Computed values

| compound | symmetry | case | theory | remark | result |
|---|---|---|---|---|---|
| Sc5Pd4Sn intermetallic | P4/mmm | - | r2SCAN | - | unscreened plasma energy of the conduction electrons 4.72 eV; minimum unscreened plasma energy over polarizations 3.07 eV; energy of the lowest-lying plasmon 11.52 eV; LSPR quality factor −ε′/ε″ (λ = 633 nm) 0.40; solar-weighted absorptance of an optically thick sample 41 %; visible transmittance T_vis at a film thickness of 10 nm 43 % |
| PtSi2 (platinum silicide) | Pnnm | - | r2SCAN | - | superconducting energy gap 0.062 meV; London length λL 58 nm; superconducting coherence length 1300 nm; Sommerfeld constant γ including the electron-phonon factor (1 + λ) 3.5 mJ/(K² mol of formula units); spin-summed Fermi-level DOS 0.34 per eV per atom; plasma energy ħω_p 4.1 eV |
| C5H4AgF3N2O3S | C2/c | - | r2SCAN+rVV10 | - | energy above hull (E_hull) 325 meV atom⁻¹; cohesive energy 4.55 eV atom⁻¹; volumetric mass density 2.57 g/cm^3 |
| Cu5Al intermetallic | P-62m | - | r2SCAN | - | formation energy from the elements -0.14 eV atom⁻¹ |
| Na3USn2Se6 (sodium uranium tin selenide) | C2/m | - | r2SCAN+rVV10 | - | magnetic moment 0.00 μB per atom |
| CrNb3Se6 (chromium niobium selenide) | P1 | - | r2SCAN+SOC | - | magnetocrystalline anisotropy K 0.042 MJ/m³; magnetocrystalline energy 0.056 meV per magnetic atom; spin-only magnetisation 0.17 T |
| ZnO (zinc oxide) | - | silicon-copper pair (SiZn–CuZn) | HSE06 | - | net spin moment at charge +2 1 μB; net spin moment at charge +1 0 μB |
| BaFe2IrO6(O2) | P-1 | (1-10) facet, O-terminated, with O beneath | r2SCAN | - | direction-averaged surface stress (tensile positive) 0.6 N/m |
| Tl3Y3TiS8 (thallium yttrium titanium sulfide) | R-3m | - | r2SCAN+rVV10 | - | atomic volume 26.0 Å³/atom |
| Sr3GeO | Pnma | - | r2SCAN+SOC | The undoped crystal's own electrons and holes change the coefficient by 10 μV/K or more up to 10¹⁸ per cm³ at 600 K and up to 10¹⁹ at 900 K, and the second set's often at heavier doping and lower temperature too. Those values hang on the gap, and on giving electrons and holes the same relaxation time. r2SCAN usually makes a gap too narrow. HSE06 gives these bands a gap of 0.70 eV | intrinsic electrical conductivity in the a direction divided by the relaxation time at 600 K 0.018 ×10¹⁸ per Ω m s; intrinsic electrical conductivity in the a direction divided by the relaxation time at 900 K 0.21 ×10¹⁸ per Ω m s; σbb/τ at zero doping and T = 300 K 4.8e-05 ×10¹⁸ per Ω m s; σbb/τ at zero doping and T = 600 K 0.023 ×10¹⁸ per Ω m s; σbb/τ at zero doping and T = 900 K 0.25 ×10¹⁸ per Ω m s |
| K2TeO3 | P-3 | antisite tellurium on the potassium sublattice (TeK), Wyckoff 1b, (x, y, z) = (0, 0, 0.5) | HSE06 | - | (+/3+) CTL above the VBM 1.52 eV; (+/3+) CTL below the CBM 3.23 eV; (−/+) CTL above the VBM 2.46 eV; (−/+) CTL below the CBM 2.29 eV; (2−/−) CTL above the VBM 3.84 eV; (2−/−) CTL below the CBM 0.91 eV |
| Ag3ZnAl4 intermetallic | Immm | - | r2SCAN | - | atomic volume 17.1 Å³/atom |
| Rb2HgNpCl6 (rubidium mercury neptunium chloride) | R3 | - | r2SCAN+U | - | Np 5f-band center vs. VBM (occupied states) -1.34 eV; number of electrons in occupied 3p states per Cl atom 5.5; Cl 3p-band center vs. VBM (occupied states) -2.09 eV |
| RhBO3 | R-3c | (0001) surface, ending in half a plane of Rh over BO3 | r2SCAN | - | computed Eg(surface) 0.29 eV |
| VFeIrAl intermetallic | F-43m | - | r2SCAN | - | D(EF) 0.38 per eV per atom |
| Cu2BeSiTe4 | I-42m | - | r2SCAN+rVV10 | - | formation energy from the elements -0.17 eV atom⁻¹ |
| SbSiTe3 | R-3 | temperature: 600, bands: hse06, carriers: electrons, doping: 19 | phonons at Γ and the response to a field (r2SCAN+rVV10) | - | ε_static as supplied to AMSET 33.4; effective polar phonon frequency in energy units 17 meV |
| ZnCr2TiO6 (zinc chromium titanium oxide) | R3 | - | r2SCAN+U | - | Curie temperature 28 K; mean-field transition temperature TMF 40 K; Weiss temperature 40 K; total magnon bandwidth W_mag 13 meV; spin wave stiffness parameter Dsw 15 meV Å²; exchange stiffness 0.36 pJ/m |
| Ta6RuCo intermetallic | Pm-3 | - | HISS | - | atomic volume 16.3 Å³/atom |
| BaLaMg2 intermetallic | P4/mmm | - | r2SCAN | - | E-modulus 34.0 GPa; ν 0.25; volumetric mass density 3.69 g/cm^3; bulk modulus 22.6 GPa |
| LiNbFe2P2 (lithium niobium iron phosphide) | P4/nmm | - | r2SCAN | - | atomic volume 13.5 Å³/atom |
| AlAsO4 | I41md | - | r2SCAN | - | high-frequency dielectric constant ε∞ (r2SCAN) 3.88 |
| Rh2PtCu3 intermetallic | Pm | - | HSE06 | - | density of states N(E) averaged over approximately EF ± 0.4 eV 0.678 states/eV per atom |
| KTlHgSnTe4 | I222 | - | r2SCAN+rVV10 | - | energy above hull (E_hull) 0.0 meV atom⁻¹; cohesive energy 2.69 eV atom⁻¹; volumetric mass density 6.78 g/cm^3; spin-orbit-corrected formation energy per atom -0.483 eV atom⁻¹ |